C₂₄H₃₂CuN₄O₆ (P1̄, #2) / r2SCAN+rVV10 / total magnetic moment per atom: 0.01 μ_B/atom
LiNi(CO₃)(SO₄) (P2₁, #4) / r2SCAN+U / total magnetic moment per atom: 0.00 μ_B/atom
Sr₂HfTa₃O₇ (I4mm, #107) / r²SCAN / total magnetic moment per atom: 0.00 μ_B/atom
YAl₃Se₆ (R3̄m, #166) / r2SCAN+rVV10 (remark: the magnetic order is undecided) / total magnetic moment per atom: 0.04 μ_B/atom
SrBi₅O₉ (P1, #1) / r2SCAN+rVV10 (remark: the magnetic order is undecided) / total magnetic moment per atom: 0.00 μ_B/atom
Ce3GeTe2 (C2/m) / r2SCAN+rVV10 (remark: the magnetic order is undecided) / total magnetic moment per atom: 0.00 μ_B/atom
MgZnBe₂O₄ (Pc, #7) / r²SCAN / total magnetic moment per atom: 0.00 μ_B/atom
NbMn₂Pt₃ (P4/mmm, #123) / r²SCAN / total magnetic moment per atom: 0.00 μ_B/atom
Cs₂MoF₅ (P4/mmm, #123), +1.5% biaxial strain parallel to (001), zero out-of-plane strain / r2SCAN+D3(BJ)-ATM (remark: not the ground state) / total magnetic moment per atom: 0.38 μ_B/atom
Ra₄LuMn₃O₁₂ (R3̄m, #166) / r2SCAN+U / total magnetic moment per atom: 0.40 μ_B/atom
Ta₆Mo₅Co (Immm, #71) / r²SCAN / total magnetic moment per atom: 0.00 μ_B/atom
Ca₂FeCuAs₂ (P6̄m2, #187) / r²SCAN / total magnetic moment per atom: 0.00 μ_B/atom
monoclinic Ba₂BiSbO₆ / r²SCAN / total magnetic moment per atom: 0.00 μ_B/atom
GeBr₂F₂ (C2/c, #15) / r2SCAN+rVV10 / total magnetic moment per atom: 0.00 μ_B/atom
gamma-Ca₂SiO₄ (Pnma, #62) / r²SCAN / total magnetic moment per atom: 0.00 μ_B/atom
Ru₂IrCo₂ (Cm, #8) / r²SCAN / total magnetic moment per atom: 0.88 μ_B/atom
Rb₂BaPuF₈ (I4̄m2, #119) / r²SCAN / total magnetic moment per atom: 0.33 μ_B/atom
BeB2CN4 (Pmn21) / HSE / total magnetic moment per atom: 0.00 μ_B/atom
BaMoWO₆ (P312, #149) / OFR2 / total magnetic moment per atom: 0.22 μ_B/atom
Sr₂PdHO₂ (Immm, #71) / r2SCAN+rVV10 / total magnetic moment per atom: 0.00 μ_B/atom
AlWO₄ (C2/m, #12) / r²SCAN / total magnetic moment per atom: 0.00 μ_B/atom
Y₂GaHf₃N₃ (Cmcm, #63) / r²SCAN / total magnetic moment per atom: 0.00 μ_B/atom
D8₈ Mn₅Si₃ / r²SCAN / total magnetic moment per atom: 1.75 μ_B/atom
Fe₅Ga (C2/m, #12), uniaxial [010] strain of +0.8% / GGA-PBEsol / total magnetic moment per atom: 1.83 μ_B/atom
Mn₄Co₈ZnIn₃ (Pm3̄m, #221), (110) in-plane biaxial strain of +1% / GGA-PBEsol / total magnetic moment per atom: 1.03 μ_B/atom
CoNiCu₃ (Imm2, #44), at 20 GPa / GGA-PBEsol / total magnetic moment per atom: 0.35 μ_B/atom
TiInF6 (R-3m) / GGA-PBEsol (remark: doubtful) / total magnetic moment per atom: 0.06 μ_B/atom
(101) ZrCo₂Ni₄ surface (I4/mmm, #139), thickness t = 3.7 Å / HISS / total magnetic moment per atom: 0.93 μ_B/atom
Rb₂NaCuBr₅ (Cmc2₁, #36) / r2SCAN+U+rVV10 / total magnetic moment per atom: 0.11 μ_B/atom
Mn₂NbVO₈ (P2/m, #10) / r²SCAN / total magnetic moment per atom: 0.67 μ_B/atom
Mg2MnPt3 (Cmmm) / r²SCAN / total magnetic moment per atom: 0.00 μ_B/atom
Ru7C (P-3m1) / r²SCAN / total magnetic moment per atom: 0.00 μ_B/atom